DFT results

CsAlGeSi4 [I-4m2]; r²SCAN; volume of the unit cell 336.4 Å³; number of atoms in the cell 14
Os11IrSi12 [P3]; r²SCAN; volume of the unit cell 324.0 Å³; number of atoms in the cell 24
Y2ScAlO6 [P4/mmm]; GGA-PBEsol; volume of the unit cell (10 atoms) 112.0 Å³
LiCrGeO4 [P-4m2, No. 115]; HSE; volume of the unit cell 275.5 Å³; number of formula units Z 4
Cs4Te3SeS2 [P-1, No. 2]; r²SCAN+rVV10; volume of the unit cell 773.4 Å³; number of formula units Z 2; volume per atom 38.67 Å³
CsLiAlF5 [P-6m2, No. 187]; r²SCAN; volume of the unit cell 273.0 Å³; number of formula units Z 2
ScTaO2 [Pnnm, No. 58]; GGA-PBEsol; volume of the unit cell 85.16 Å³; number of formula units Z 2; volume per atom 10.65 Å³
bcc Sc; PET-MAD-S 1.6 (machine-learned potential); volume of the unit cell (2 atoms) 50.34 Å³; volume per atom 25.17 Å³
TiAg [P4/mmm, No. 123]; HSE; volume of the unit cell 33.92 Å³; number of formula units Z 1
Cu3Sn [P63/mmc, No. 194]; GGA-PBE; volume of the unit cell (Z = 2) 117.2 Å³
Au(SO2)(AsF6) [P21/c, No. 14]; r²SCAN; volume of the unit cell (Z = 4) 724.2 Å³
LaAlH6 [R-3m, No. 166]; r²SCAN; volume of the unit cell (hexagonal axes) 231.6 Å³; number of formula units Z 3; volume per atom 9.650 Å³
orthorhombic BaF2; GGA-PBE; volume of the unit cell (Z = 4) 222.9 Å³
β-Y2Si2O7 [C2/m, No. 12]; HSE; volume of the unit cell (22 atoms) 286.3 Å³
MgZnGa6 [P4/mmm]; HSE; volume of the unit cell 143.7 Å³; number of atoms in the cell 8
PbPtN [P42/mmc, No. 131]; r²SCAN-L; volume of the unit cell (Z = 2) 117.0 Å³
β-HfMo2O8; PET-OMAD-S (machine-learned potential); volume of the unit cell 559.8 Å³; number of atoms in the cell 44
InAl5N4P2 [R3, No. 146]; r²SCAN; volume of the unit cell (hexagonal axes) 541.6 Å³; number of atoms in the cell 36
LaIrGe2 [Immm, No. 71]; r²SCAN; volume of the unit cell 656.6 Å³; number of atoms in the cell 32
Al3Ga3As2Sb4 [C222, No. 21]; GGA-PBEsol; volume of the unit cell (Z = 2) 511.2 Å³; volume per atom 21.30 Å³
PdPt2CuZn2 [P4/mmm, No. 123]; r²SCAN; volume of the unit cell (Z = 2) 165.6 Å³; volume per atom 13.80 Å³
In3Ga2BAs6 [P3m1, No. 156]; PET-OMAD-S (machine-learned potential); volume of the unit cell (12 atoms) 287.1 Å³
Pt2AsN3 [P21, No. 4]; PET-OMAD-S (machine-learned potential); volume of the unit cell (12 atoms) 140.5 Å³
Be3ZnSeTe3 [Pmm2]; HSE; volume of the unit cell 179.4 Å³; number of atoms in the cell 8
CaPd2Sn [Pmmn]; r²SCAN+D3(BJ); volume of the unit cell (Z = 2) 164.3 Å³
ScTiAl6 [P4/mmm, No. 123]; r²SCAN; volume of the unit cell (Z = 1) 130.0 Å³; volume per atom 16.25 Å³
CuAlS2 [P42/m, No. 84]; r²SCAN+D4; volume of the unit cell (Z = 2) 180.4 Å³
ScPtPd2 [P4/mmm, No. 123]; SCAN; volume of the unit cell 61.69 Å³; number of atoms in the cell 4
BiO(N3) [P4/nmm, No. 129]; r²SCANh; volume of the unit cell 159.4 Å³; number of formula units Z 2
Bi5GeS5 [C2/m, No. 12]; LDA; volume of the unit cell 567.5 Å³; number of atoms in the cell 22
NbNi12Ga3 [P4/mmm, No. 123]; GGA-PBE; volume of the unit cell (16 atoms) 186.6 Å³; volume per atom 11.66 Å³
CrGeS2 [R-3m, No. 166]; MACE-MPA-0 (machine-learned potential) (remark: not the ground state); volume of the unit cell (hexagonal axes) 224.8 Å³; number of formula units Z 3